Simulation summary

We ran HISS on Sr8RuIr3 in Pm-3m (-1% uniaxial strain along [111]) and found that its calculated band-gap energy is 0.0 eV.

We ran optB86b-vdW on MgZr2Rh in P4mm (at 6 GPa) and found that its density of states N(E) averaged over approximately EF ± 0.2 eV is 0.475 states/eV per atom and its average band velocity magnitude at EF is 4.157 10⁵ m/s.

We ran r2SCAN+rVV10 on Ba3Te2Se in P-3m1 (at 300 K) and found that its intragranular κ_lat along the a axis (grain size 100 nm) is 3.6 W/(m·K), its b-axis lattice thermal conductivity of a single 100 nm grain is 3.6 W/(m·K) and its c-axis lattice thermal conductivity of a single 100 nm grain is 3.8 W/(m·K).

We ran r2SCAN+rVV10 with HSE06 band edges on substitutional N on the Te site (N_Te) in BaGaAlTe4 in P4/nbm (remark: further charges may be stable) and found that its zero-phonon line energy E_ZPL for capture of an electron by the defect with charge 0 is 1.20 eV, its relaxation energy E_rel (electron capture, initial charge 0) is 0.75 eV, its average vibrational quantum for electron capture by a centre of charge 0 is 25 meV and its classical NMP barrier (e⁻ capture, initial charge state 0) is 0.07 eV.

We ran r2SCAN on Nb11Ru in Immm and found that its orbital-resolved DOS at EF for Nb 4d (eV⁻¹ per Nb atom) is 0.95 and its orbital-resolved DOS at EF for Ru 4d (eV⁻¹ per Ru atom) is 0.40.

We ran PBEsol on TiTaSi2 in Pmc2_1 and found that its lowest optical phonon frequency at Γ (imaginary shown as negative) is 120.0 cm⁻¹, its λ is 0.434 and its 300 K electron mean free path is 4.989 nm.

We ran Boltzmann equation in the hybrid HSE06 on Na8SnO6 in P6_3cm (temperature: 300) and found that its direction-averaged lattice thermal conductivity κ_lat at 300 K from the HSE06 phonon BTE is 2.89 W/(m·K), its lattice contribution to the thermal conductivity at 300 K, minimized over direction (Boltzmann equation, HSE06 hybrid functional) is 2.78 W/(m·K), its ratio of κL along the most conductive direction to that along the least conductive at 300 K (Boltzmann transport, HSE06) is 1.06, its phonon ⟨Γ/ω⟩ at 300 K (HSE06, BTE) is 4.11 % and its off-diagonal fraction κOD/κL at 300 K from phonon Boltzmann transport at the HSE06 level is 17.62 %.

When ZnMn2GeO6 in R3 is calculated with r2SCAN+U (remark: without LO-TO splitting), the highest phonon wavenumber at q = 0 (without LO–TO splitting) is 662 cm⁻¹.

We ran r2SCAN on Sr3CaMgIn3 in R3m and found that its formation enthalpy is -0.4 eV atom⁻¹.

We ran r2SCAN+DMFT at 600 K with a fixed double counting, paramagnetic on ScNbSi in Pnma (double counting: fixed, bands: r2scan, kelvin: 600) and found that its calculated paramagnetic-phase band gap from dynamical mean-field theory is 0.0 eV, its DMFT mass enhancement is 1.05, its DMFT Sommerfeld coefficient per mole of formula units is 9.0 mJ/(mol K²), its maximum persistent local magnetic moment along one axis in the paramagnetic state (DMFT) is 0.13 μB and its largest instantaneous local magnetic moment along one axis from DMFT is 1.73 μB.

We ran HSE06 on holes trapped by the film itself in amorphous O0.6Al0.4 (mean over sites) (remark: this method failed its lab check; a learned potential made the glass) and found that its (+2/+1) charge transition level above the VBM is 0.29 eV, its (+2/+1) charge transition level below the CBM is 5.18 eV, its (+1/0) charge transition level above the VBM is 0.62 eV, its (+1/0) charge transition level below the CBM is 4.85 eV, its (+2/0) charge transition level above the VBM is 0.45 eV and its (+2/0) charge transition level below the CBM is 5.01 eV.

We ran r2SCAN on GdB6 in contact with 4H-SiC(0001) and found that its γ_int is 2.16 J/m².

When Mg2NbN3 in R3c is calculated with r2SCAN, the density is 4.73 g cm⁻³, the E_compound − E_competing phases is 256 meV per atom and the crystal binding energy relative to isolated atoms is 5.02 eV atom⁻¹.

When a Ta2B(001)/Cu(100) stack is calculated with r2SCAN+rVV10, the W_sep is 4.73 J/m², the shortest distance across the interface is 2.23 Å and the junction contact potential is 0.68 eV.

We ran r2SCAN on In3Ga4Sn2 in P-1 and found that its calculated E_gap with SO coupling is 0.00 eV.

We ran HSE06 on BiSbO2Se in Cmmm (-0.75% biaxial strain in the (001) plane) and found that its calculated min. direct gap is 1.678 eV.

When a Rh monovacancy (V_Rh) in RhSbAs in P2_1/c is calculated with r2SCAN with HSE06 band edges (remark: further charges may be stable), the zero-phonon energy for hole capture at a centre of charge -1 is 0.43 eV, the Franck–Condon shift for hole capture at charge -1 is 0.03 eV, the PL peak position for radiative hole capture by the -1 charge state is 0.40 eV and the FWHM at 300 K of the luminescence from hole capture by a centre of charge -1 is 0.09 eV.

We ran r2SCAN on Y4Pd12Al in Im-3m and found that its 11 component of the elastic stiffness tensor in Voigt notation is 197 GPa, its 12 component of the elastic stiffness tensor in Voigt notation is 108 GPa and its 44 component of the elastic stiffness tensor in Voigt notation is 45.3 GPa.

When La4Bi2O in I4/mmm is calculated with r2SCAN+rVV10, the imaginary part of the dielectric constant due to interband transitions at 0.5 eV is 44, the imaginary part of the dielectric constant due to interband transitions at 0.75 eV is 36, the imaginary part of the dielectric constant due to interband transitions at 1 eV is 13, the imaginary part of the dielectric constant due to interband transitions at 1.25 eV is 14, the imaginary part of the dielectric constant due to interband transitions at 1.5 eV is 9.3 and the imaginary part of the dielectric constant due to interband transitions at 2 eV is 9.6.

When β-NaFeO2-type ZnGeN2 is calculated with HSE06, the calculated band-gap energy is 3.2 eV. In the lab, it shows a band gap of 3.3 eV (approximate value).

We ran mBJ on ordered Sr0.5Ca0.5Y2O4 in Amm2 and found that its calculated band-gap energy is 4.5 eV.

We ran r2SCAN shifted to the HSE06 gap on SrMgSn(PO4)2 in P-1 and found that its n(0) is 1.72, its high-frequency dielectric constant ε∞ is 2.95, its n(589 nm) is 1.75, its long-wavelength birefringence is 0.038, its birefringence Δn at 589 nm is 0.047 and its Abbe value is 32.

We ran DD-PBE0 on Al2BNP2 in Cm and found that its calculated band-gap energy is 1.0 eV.

We ran r2SCAN+U on NiB4O7 in P6_522 and found that its distance to the convex hull is 0.0 meV per atom and its density is 3.89 g cm⁻³.

We ran GW (G0W0@HSE06) on trigonal TmH3 (remark: 4f levels left out) and found that its calculated band-gap energy is 1.0 eV.

When NbVTa2 in Fm-3m is calculated with HSE06, the density of states N(E) averaged over approximately EF ± 0.2 eV is 1.206 states/eV per atom and the average band velocity magnitude at EF is 5.556 10⁵ m/s.

When TaCl4F in I-4 is calculated with r2SCAN+rVV10, the phonon cutoff frequency is 558 cm⁻¹, the ωLO,max at Γ is 546 cm⁻¹, the ⟨ωph⟩ is 203 cm⁻¹, the Debye temperature from the mean phonon frequency is 388 K, the largest phonon band gap is 75 cm⁻¹ and the zero-point energy correction is 37.7 meV per atom.

When Na2Mg2(C2O4)3·2H2O in P21/c is calculated with r2SCAN+rVV10, the mean Bader basin volume V_Bader of Na is 8.5 Å^3, the mean Bader basin volume V_Bader of Mg is 4.6 Å^3, the mean Bader basin volume V_Bader of H is 1.7 Å^3, the mean Bader basin volume V_Bader of C is 5.1 Å^3 and the mean Bader basin volume V_Bader of O is 16.7 Å^3.

When Y2AgO4 in I4/mmm is calculated with r2SCAN, the real dielectric function ε1(633 nm) is 1.2 and the imaginary part of the dielectric function at 633 nm is 0.27.

When BiRhS in P213 is calculated with r2SCAN, the maximum longitudinal piezoelectric modulus e is 0.19 C/m², the maximum longitudinal piezoelectric coefficient d33* is 1.7 pC/N, the highest shear-mode piezoelectric charge coefficient is 2.9 pC/N, the absolute hydrostatic piezoelectric constant dh is 0.0 pC/N, the maximum longitudinal piezoelectric voltage coefficient is 5.9 mV m/N and the (k_t²)_max is 0.1 %.

We ran HSE06+SOC on holes in Hg2As3Br in C2/c and found that its peak τ-scaled power factor σS²/τ at 300 K under the constraint abs(S) ≥ 100 μV K⁻¹ is 8.9 ×10¹⁰ W/(m K² s).

We ran HSE06 on Ca2Te7O16 in C2 and found that its magnetization M is 0.0 Bohr magnetons per atom.